monoclinic K₃Zn₂O₄ in No. 15 was studied in r²SCAN, where its mean Bader charge (K) equals 0.82 e, its mean Bader charge (Zn) equals 1.25 e and its mean Bader charge (O) equals -1.24 e.